{"compound": "Bi₂Te₅W", "space_group": "P1̄, triclinic", "method": "r2SCAN+rVV10", "cell volume V (Z = 8) [Å³]": 2040, "volume per atom [Å³]": 31.87}
{"compound": "B2 AgZn", "method": "GGA-PBEsol", "conventional cell volume (2 atoms) [Å³]": 30.22}
{"compound": "O₅₆P₇Pb₂₁RhV₆", "space_group": "R3, rhombohedral", "method": "r2SCAN+rVV10", "unit-cell volume (hexagonal axes, Z = 3) [Å³]": 3879}
{"compound": "LaLuTe₃", "space_group": "Fddd, orthorhombic", "method": "r2SCAN+rVV10", "unit cell volume [Å³]": 2882, "number of atoms in the cell": 80}
{"compound": "MnP₃Sr₃", "space_group": "Cmce, orthorhombic", "method": "GGA-PBE", "cell volume V [Å³]": 1474, "number of atoms in the cell": 56, "volume per atom [Å³]": 26.33}
{"compound": "HfSeTe", "space_group": "C2/m, monoclinic", "method": "r2SCAN+rVV10", "unit-cell volume [Å³]": 339.5, "number of formula units Z": 4}
{"compound": "BiCsTe₂", "space_group": "P3̄m1, trigonal", "method": "r2SCAN+rVV10", "cell volume V (4 atoms) [Å³]": 162.4, "volume per atom [Å³]": 40.61}
{"compound": "CdFeSn", "space_group": "P4/nmm, tetragonal", "method": "r2SCAN+rVV10", "cell volume V [Å³]": 118.9, "number of atoms in the cell": 6, "volume per atom [Å³]": 19.82}
{"compound": "AgBr₄Cs₅", "space_group": "I4/mmm, tetragonal", "method": "r²SCAN", "unit cell volume [Å³]": 997.8, "number of formula units Z": 2, "volume per atom [Å³]": 49.89}
{"compound": "Cu₄IrNb", "space_group": "F4̄3m, cubic", "method": "HSE", "cell volume [Å³]": 305.4, "number of formula units Z": 4}
{"compound": "As₄Mg₃Na₂Rb₂Zn", "space_group": "Fmm2, orthorhombic", "method": "GGA-PBEsol", "unit cell volume [Å³]": 1237, "number of formula units Z": 4}
{"compound": "lead hafnate", "space_group": "R3m, rhombohedral", "method": "r²SCAN", "unit cell volume (hexagonal axes, Z = 3) [Å³]": 213.4}
{"compound": "AgCuIn", "space_group": "Cc, monoclinic", "method": "r²SCAN", "cell volume V (12 atoms) [Å³]": 206.4}
{"compound": "CdMg₂S₄Zn", "space_group": "I4̄2m, tetragonal", "method": "r²SCAN", "unit-cell volume (16 atoms) [Å³]": 359.6}
{"compound": "MnSeO3", "space_group": "Pnma", "method": "r2SCAN+U+rVV10", "volume of the unit cell (20 atoms) [Å³]": 244.4}
{"compound": "Zn3Be4O7", "space_group": "Cmc21", "method": "r²SCAN", "unit cell volume (56 atoms) [Å³]": 487.2}
{"compound": "Ag₃AuO₂", "space_group": "R3̄m, rhombohedral", "method": "r²SCAN", "unit-cell volume (hexagonal axes) [Å³]": 319.7, "number of atoms in the cell": 18}
{"compound": "BaMg₂Sn", "space_group": "Cmcm, orthorhombic", "method": "r²SCAN", "unit cell volume [Å³]": 518.6, "number of formula units Z": 4}
{"compound": "Cu₄NbRu", "space_group": "F4̄3m, cubic", "method": "r²SCAN", "cell volume [Å³]": 302.7, "number of atoms in the cell": 24}
{"compound": "Ge₂MoSi₂W", "space_group": "Amm2, orthorhombic", "method": "PET-OMat-S (machine-learned potential)", "unit cell volume [Å³]": 173.8, "number of formula units Z": 2}
{"compound": "AgCu₄NiSn₂", "space_group": "Pmm2, orthorhombic", "method": "GGA-PBEsol", "unit-cell volume [Å³]": 114.7, "number of formula units Z": 1}
{"compound": "AsBiPb₂Rb₂", "space_group": "P3m1, trigonal", "method": "WC", "unit cell volume [Å³]": 229.3, "number of formula units Z": 1}
{"compound": "CHfMo₂N₂", "space_group": "I4mm, tetragonal", "method": "HSE", "cell volume V (12 atoms) [Å³]": 130.7, "volume per atom [Å³]": 10.89}
{"compound": "body-centered cubic niobium metal", "method": "DFT-LDA", "conventional cell volume [Å³]": 34.88, "number of atoms in the cell": 2}
{"compound": "Cu4AlGa3O8", "space_group": "P-3m1", "method": "GGA-PBEsol", "cell volume [Å³]": 171.0, "number of formula units Z": 1}
{"compound": "F₆MoPb", "space_group": "R3̄, rhombohedral", "method": "GGA-PBEsol", "remark": "doubtful", "unit-cell volume (hexagonal axes, Z = 3) [Å³]": 455.5}
{"compound": "HfO₃Tl₂", "space_group": "Pnma, orthorhombic", "method": "r2SCAN+rVV10", "volume of the conventional unit cell (24 atoms) [Å³]": 498.0}
{"compound": "Br₃ClO₂Os₂", "space_group": "C2, monoclinic", "method": "DFT-LDA", "conventional cell volume [Å³]": 297.8, "number of atoms in the cell": 16, "volume per atom [Å³]": 18.61}
{"compound": "AlCsF₆KLi", "space_group": "F4̄3m, cubic", "method": "r²SCAN", "volume of the unit cell [Å³]": 552.0, "number of atoms in the cell": 40, "volume per atom [Å³]": 13.80}
{"compound": "RhPd5", "space_group": "Cmmm", "method": "r2SCAN+D3(BJ)-ATM", "cell volume V (12 atoms) [Å³]": 175.1}
{"compound": "PdW₆Zn", "space_group": "P4/mmm, tetragonal", "method": "GGA-PBE", "volume of the unit cell [Å³]": 125.3, "number of atoms in the cell": 8}
{"compound": "Sr3Pd2Cu", "space_group": "Pnma", "method": "r²SCAN", "cell volume (Z = 4) [Å³]": 667.0, "volume per atom [Å³]": 27.79}